Simulation summary

| formula | symmetry | case | method | remark | result | experiment |
|---|---|---|---|---|---|---|
| BaSc2Bi2S | P4/mmm | - | DFT-HSE06 | - | theoretical band gap including spin-orbit coupling 0.00 eV | - |
| AcHICl | R3m | at 600 K | r²SCAN+rVV10 | - | median group velocity of heat-carrying phonons along the direction of highest thermal conductivity 1.7 km/s; median heat-carrier lifetime in the most thermally conductive direction 7.8 ps | - |
| Cu14ZnGa | Amm2 | - | DFT-r2SCAN | - | Cu 3d partial density of states at the Fermi level per eV per Cu atom 0.10; Zn 3d partial density of states at the Fermi level per eV per Zn atom 0.010; Ga 4s partial density of states at the Fermi level per eV per Ga atom 0.087; Ga 4p partial density of states at the Fermi level per eV per Ga atom 0.47 | - |
| olivine-type Mg2SiS4 | Pnma | - | r²SCAN+rVV10 | - | magnetization M 0.00 Bohr magnetons per atom | - |
| Rh2NbGa | I4/mmm | - | DFT-r2SCAN | - | dip position in the reflection spectrum 740 nm; reflectivity at the dip wavelength 52 % | - |
| face-centered cubic metallic lithium | - | - | RPA@r²SCAN | doubtful: it includes the strain energy of another functional's geometry | energy relative to bcc -9.92 meV atom⁻¹ | - |
| Ba2Ag3SnBi4 | P-4m2 | - | r²SCAN+rVV10 | - | Ba-site Vzz 0.47 ×10²¹ V/m²; EFG asymmetry parameter η at the Ba site 0.68; absolute value of eQV_zz/h at the barium nucleus 2.68 MHz; maximum barium nuclear quadrupole resonance (NQR) frequency 1.44 MHz; Sn-site Vzz -19.0 ×10²¹ V/m²; EFG asymmetry parameter η at the Sn site 0.00 | - |
| zinc blende beryllium selenide | - | - | DFT-r2SCAN | - | band-gap shift per unit pressure -25.8 meV/GPa; theoretical volumetric deformation potential of the energy gap 2.05 eV; theoretical dE_g^dir/d ln V -7.91 eV; bulk modulus 79.7 GPa | bulk modulus = 92 GPa (zincblende) |
| ordered Cd0.75Zn0.25S | P-43m | Li dopant on a Zn site (Li_Zn), at the chemical potential limit most favorable to the defect | r²SCAN with HSE06 band edges | - | defect formation energy of the +1 charge state for EF at the valence band edge 1.03 eV; defect formation energy of the 0 charge state for EF at the valence band edge 1.24 eV; defect formation energy of the -1 charge state for EF at the valence band edge 1.49 eV | - |
| silicon | - | Ge-Sb pair (Ge_Si–Sb_Si) | DFT-r2SCAN | - | association energy (Ge_Si^{0} + Sb_Si^{+} → (Ge_Si-Sb_Si)^{+}, isolated defects minus complex) 0.01 eV | - |
| sodium cobalt phosphate | P2_1/c | at a temperature of 300 K | r²SCAN+U | - | isochoric heat capacity per unit volume 2.10 MJ/(m³ K) | - |
| Ba6Ni5O15 | R32 | - | r²SCAN+U | - | average Ba vibrational frequency ωav 106 cm-1; average Ni vibrational frequency ωav 320 cm-1; average O vibrational frequency ωav 410 cm-1 | - |